{"formula": "YVO4", "sg": "I41/amd", "xc": "GGA-PBEsol", "volume of the conventional unit cell (24 atoms) [Å³]": 315.6}
{"formula": "Ta₃Mo₄", "sg": "R3̄m, no. 166", "xc": "r²SCAN", "volume of the conventional unit cell (hexagonal axes) [Å³]": 346.5, "number of atoms in the cell": 21}
{"formula": "Hf₃NiRh₂Al₃", "sg": "P6̄2m, no. 189", "xc": "r²SCAN", "volume of the unit cell (9 atoms) [Å³]": 147.1}
{"formula": "Li₃Al₂", "sg": "R3̄m, no. 166", "xc": "HSE06+D3", "unit cell volume (hexagonal axes, Z = 3) [Å³]": 221.4}
{"formula": "Li₂ZnGaAlS₅", "sg": "C222, no. 21", "xc": "r2SCAN+rVV10", "cell volume V [Å³]": 776.4, "number of formula units Z": 4}
{"formula": "HfNbSiGe", "sg": "Pmmm, no. 47", "xc": "GGA-PBE", "unit cell volume (Z = 2) [Å³]": 138.7, "volume per atom [Å³]": 17.34}
{"formula": "Be₂B₄C₅", "sg": "I4̄m2, no. 119", "xc": "r²SCAN", "unit-cell volume [Å³]": 147.8, "number of formula units Z": 2}
{"formula": "ScBiO3", "sg": "Cm", "xc": "GGA-PBEsol", "volume of the unit cell [Å³]": 275.3, "number of formula units Z": 4}
{"formula": "Nb5Pd", "sg": "Cmmm", "xc": "TM", "unit-cell volume (Z = 2) [Å³]": 206.6, "volume per atom [Å³]": 17.22}
{"formula": "Li₃Fe₄Se₄", "sg": "Cmm2, no. 35", "xc": "r²SCAN", "unit cell volume (Z = 2) [Å³]": 391.4, "volume per atom [Å³]": 17.79}
{"formula": "Y₂TiMnSi₂", "sg": "P4̄m2, no. 115", "xc": "r²SCAN", "conventional cell volume (6 atoms) [Å³]": 119.8}
{"formula": "TiRu4Al3", "sg": "I4/mmm", "xc": "GGA-PBEsol", "cell volume [Å³]": 214.7, "number of formula units Z": 2, "volume per atom [Å³]": 13.42}
{"formula": "chalcopyrite copper aluminum diselenide", "xc": "HSE06", "volume of the conventional unit cell [Å³]": 350.9, "number of atoms in the cell": 16, "volume per atom [Å³]": 21.93}
{"formula": "Sc₂TaFe", "sg": "Imm2, no. 44", "xc": "LDA", "unit cell volume (Z = 2) [Å³]": 135.9}
{"formula": "TiRuGe", "sg": "P6₃/mmc, no. 194", "xc": "r2SCAN+D3(BJ)+SOC", "cell volume V (Z = 2) [Å³]": 85.51}
{"formula": "BeHg₃Se₃Te", "sg": "Amm2, no. 38", "xc": "MACE-MPA-0+D3(BJ) (machine-learned potential)", "cell volume (Z = 2) [Å³]": 434.2, "volume per atom [Å³]": 27.14}
{"formula": "LaCuGe3", "sg": "P2/m", "xc": "r²SCAN", "unit cell volume (10 atoms) [Å³]": 201.5, "volume per atom [Å³]": 20.15}
{"formula": "BaGaSi", "sg": "P6̄m2, no. 187", "xc": "r2SCAN+D3(BJ)", "unit-cell volume [Å³]": 78.90, "number of atoms in the cell": 3, "volume per atom [Å³]": 26.30}
{"formula": "C₁₂H₁₀CoN₂O₆", "sg": "C2/c, no. 15", "xc": "r2SCAN+rVV10", "conventional cell volume (124 atoms) [Å³]": 1100, "volume per atom [Å³]": 8.870}
{"formula": "ScNbO₄ (scandium niobate)", "sg": "P4̄m2, no. 115", "xc": "revPBE", "volume of the unit cell (6 atoms) [Å³]": 67.38}
{"formula": "MgCd₃S₂Se₂", "sg": "R3m, no. 160", "xc": "GGA-PBEsol", "unit cell volume (hexagonal axes) [Å³]": 620.4, "number of formula units Z": 3}
{"formula": "Ba5SrBi4", "sg": "C2/m", "xc": "r2SCAN+rVV10", "volume of the conventional unit cell [Å³]": 905.8, "number of formula units Z": 2}
{"formula": "V2SiSb3", "sg": "P-4m2", "xc": "SevenNet-l3i5 (machine-learned potential)", "volume of the unit cell (6 atoms) [Å³]": 112.0, "volume per atom [Å³]": 18.66}
{"formula": "TaSe₂ (tantalum diselenide)", "sg": "P1̄, no. 2", "xc": "r2SCAN+rVV10", "cell volume (15 atoms) [Å³]": 333.6}
{"formula": "Ge₂Y₂Te₅", "sg": "P3̄m1, no. 164", "xc": "rev-vdW-DF2", "unit cell volume (Z = 1) [Å³]": 278.1}
{"formula": "Pt₃In₂Si", "sg": "Cmcm, no. 63", "xc": "r²SCAN", "unit cell volume (Z = 4) [Å³]": 439.4}
{"formula": "CsCr₂F₅", "sg": "C2/c, no. 15", "xc": "r2SCAN+U", "volume of the conventional unit cell (32 atoms) [Å³]": 536.3}
{"formula": "PbRuO₃S", "sg": "Amm2, no. 38", "xc": "GGA-PBEsol", "conventional cell volume [Å³]": 174.3, "number of atoms in the cell": 12}
{"formula": "MgZnGeSiAs₄", "sg": "I4̄, no. 82", "xc": "MS1", "cell volume V (16 atoms) [Å³]": 372.8}
{"formula": "ordered Ga₀.₅Al₀.₅P", "sg": "P4̄m2, no. 115", "xc": "GFN1-xTB (tight binding)", "cell volume V [Å³]": 87.65, "number of atoms in the cell": 4}
{"formula": "ordered Cd₀.₆Zn₀.₄Te", "sg": "R3m, no. 160", "xc": "GGA-PBEsol", "cell volume (hexagonal axes, 30 atoms) [Å³]": 949.7, "volume per atom [Å³]": 31.66}
{"formula": "Ag₃MnI₆O₁₈", "sg": "P1̄, no. 2", "xc": "PBE+U", "cell volume V (28 atoms) [Å³]": 434.0}